CuGaI4 in I-4, tetragonal by N12 (remark: doubtful: it relaxed to a cell whose proportions differ from the given one's by over 8%) → volume of the conventional unit cell 492.6 Å³, number of atoms in the cell 12, volume per atom 41.05 Å³
Hf3ZrO8 in I-42m, tetragonal by DFT (r2SCAN) → conventional cell volume (24 atoms) 267.4 Å³
BaSrSnBiO6 in F-43m, cubic by MACE-MPA-0 (machine-learned potential) → unit cell volume (40 atoms) 627.8 Å³, volume per atom 15.69 Å³
wurtzite AlSb by MACE-MPA-0+D3(BJ) (machine-learned potential) → unit-cell volume (4 atoms) 115.7 Å³, volume per atom 28.92 Å³
TiVMn3 in P4/nmm by DFT (r2SCAN) → unit cell volume (Z = 2) 140.5 Å³
Zr3W3C5 in Cm, monoclinic by PET-MAD-S 1.6 (machine-learned potential) → cell volume (Z = 2) 276.3 Å³
γ-MgH2 in Pbcn by vdW-DF-cx → unit cell volume (Z = 4) 122.1 Å³
KAg3HfSe4 in P-43m, cubic by DFT (r2SCAN) → unit cell volume (9 atoms) 272.2 Å³
MnFe2PdNi8 in Pmmm, orthorhombic by WC → cell volume V 133.4 Å³, number of atoms in the cell 12, volume per atom 11.12 Å³
KCu2NbSe4 in Ama2 by r²SCAN+rVV10 → conventional cell volume 808.3 Å³, number of atoms in the cell 32
Mn5Si3-type Y5Si3 by MACE-MPA-0 (a learned potential that was trained on PBE), at its own relaxed structure and not DFT's → unit cell volume 393.3 Å³, number of formula units Z 2
Ir2B3 in P63/mmc, hexagonal by LAK → conventional cell volume 103.5 Å³, number of atoms in the cell 10, volume per atom 10.35 Å³
Li3Hg2In3S8 in P-4, tetragonal by HISS → volume of the conventional unit cell 371.1 Å³, number of atoms in the cell 16
Ta7Nb2Au4C6 in P2/m by DFT (r2SCAN) → unit cell volume (38 atoms) 528.6 Å³
LiSr2Pt4Si3 in P-4m2 by DFT (r2SCAN) → volume of the conventional unit cell 183.0 Å³, number of formula units Z 1
Ga5PAs2Sb2 in R3m, rhombohedral by DFT-PBEsol → unit cell volume (hexagonal axes) 732.8 Å³, number of formula units Z 3
YVO4 in I41/amd, tetragonal by HSE06+D3 → conventional cell volume 311.0 Å³, number of atoms in the cell 24
Rb2Ga12Se13 in P-6, hexagonal by r²SCAN+rVV10 → cell volume V 1606 Å³, number of atoms in the cell 54
LuTaGe4 in Amm2, orthorhombic by hybrid DFT (HSE06) → cell volume V 216.6 Å³, number of atoms in the cell 12
LiAu(IO3)4 in P-1, triclinic by DFT (r2SCAN) → volume of the unit cell 274.3 Å³, number of formula units Z 1
Ag2VGaO4 in C2/m, monoclinic by DFT-PBEsol → unit cell volume (Z = 2) 188.5 Å³
NaGaSe2 in Fdd2, orthorhombic by r²SCAN+rVV10 → cell volume V (Z = 8) 798.4 Å³
SrNb2O6 in P21/c, monoclinic by r²SCANh → cell volume (Z = 4) 474.5 Å³
KAgCl3 in R-3c, rhombohedral by DFT-PBEsol → volume of the unit cell (hexagonal axes, Z = 6) 744.1 Å³, volume per atom 24.80 Å³